Calculations on Mg2TeCl2 (C2/m) with rev-vdW-DF2 yield a cell volume (10 atoms) of 242.9 Å³ and a volume per atom of 24.29 Å³.
With PET-OMAD-S (machine-learned potential), we obtain for NaKHgTe2 (P-4m2) a cell volume (Z = 1) of 181.6 Å³.
With optB88-vdW, we obtain for Sn2GeS2Se4 (P3m1) a cell volume (Z = 1) of 224.2 Å³.
With DFT-r2SCAN, we obtain for La2C3N6 (R-3c) a cell volume (hexagonal axes, Z = 6) of 1280 Å³ and a volume per atom of 19.40 Å³.
With r2SCAN+rVV10, we obtain for SiS3 (P21/c) a cell volume of 393.8 Å³ and a number of formula units Z of 4.
Calculations on CoZn3O4 (Pmn21) with r2SCAN+U yield a cell volume of 189.9 Å³ and a number of formula units Z of 2.
With DFT-PBE, we obtain for titanium monosilicide (Cmcm) a cell volume (8 atoms) of 135.9 Å³.
With DFT-PBEsol, we obtain for AgBaP (P-6m2) a cell volume (3 atoms) of 75.24 Å³.
Calculations on Ti4GaC2S (P-6m2) with LDA+U yield a cell volume of 103.1 Å³ and a number of atoms in the cell of 8.
Calculations on Ag2ScSb (P4/mmm) with DFT-r2SCAN yield a cell volume of 81.04 Å³ and a number of atoms in the cell of 4.
Calculations on MnTl2F6 (P-3m1) with CHGNet 0.3.0 (machine-learned potential) yield a cell volume of 149.0 Å³ and a number of atoms in the cell of 9.
Calculations on NaCl-type tin(II) selenide with DFT-PBE yield a cell volume of 221.6 Å³ and a number of formula units Z of 4.
Calculations on AlZnSbTe (Pmn21) with r2SCAN+rVV10 yield a cell volume (8 atoms) of 229.2 Å³.
Calculations on famatinite Cu3SbS4 (I-42m) with DFT-r2SCAN yield a cell volume of 309.9 Å³ and a number of atoms in the cell of 16.
With DFT-r2SCAN, we obtain for Fe9N8 (R3m) a cell volume (hexagonal axes, 51 atoms) of 554.9 Å³.
With DFT-r2SCAN, we obtain for Nd(OH)3·H2O (P21/m) a cell volume of 182.8 Å³, a number of formula units Z of 2 and a volume per atom of 9.140 Å³.
With MACE-MPA-0 (machine-learned potential), we obtain for Co2Ir (I4/mcm) a cell volume of 161.5 Å³, a number of formula units Z of 4 and a volume per atom of 13.46 Å³.
With DFT-r2SCAN, we obtain for orthorhombic aluminium tungstate a cell volume (68 atoms) of 1048 Å³ and a volume per atom of 15.41 Å³.
With DFT-PBEsol, we obtain for Pd4CuSi3 (P4/mmm) a cell volume (8 atoms) of 108.2 Å³ and a volume per atom of 13.52 Å³.
Calculations on omeiite (OsAs2) with revTPSS yield a cell volume of 100.7 Å³, a number of formula units Z of 2 and a volume per atom of 16.79 Å³.
With SOGGA11, we obtain for RhIrMnHf (F-43m) a cell volume of 258.3 Å³ and a number of atoms in the cell of 16.
Calculations on ordered LiMg0.5Zn0.5N (R3m) with BEEF-vdW yield a cell volume (hexagonal axes) of 184.8 Å³ and a number of atoms in the cell of 18.
With r2SCAN+rVV10, we obtain for Y3LaS6 (P21/m) a cell volume (Z = 2) of 477.0 Å³.
With r2SCAN+rVV10, we obtain for Mg2KRb2F7 (I4/mmm) a cell volume (24 atoms) of 345.8 Å³.
Calculations on CuMgCa (P4/nmm) with DFT-r2SCAN yield a cell volume (Z = 2) of 138.4 Å³.
With DFT-PBEsol, we obtain for In2PbFeCl6 (R-3) a cell volume (hexagonal axes) of 808.9 Å³ and a number of atoms in the cell of 30.
With DFT-PBEsol, we obtain for MgPb2S2Se (I4/mmm) a cell volume (Z = 2) of 289.0 Å³.
Calculations on RhRuMn6 (P4/mmm) with DFT-r2SCAN yield a cell volume of 111.9 Å³ and a number of formula units Z of 1.
With DFT-PBE, we obtain for Au2SnTe3 (Imm2) a cell volume of 416.1 Å³ and a number of formula units Z of 2.
Calculations on wurtzite GaN (P63mc) with LAK yield a cell volume (Z = 2) of 47.16 Å³ and a volume per atom of 11.79 Å³.
With PBE+U, we obtain for NiMnAg2F7 (Imma) a cell volume of 608.5 Å³ and a number of formula units Z of 4.
With r2SCAN+rVV10, we obtain for Al4PtSi (P4/mmm) a cell volume of 103.6 Å³ and a number of atoms in the cell of 6.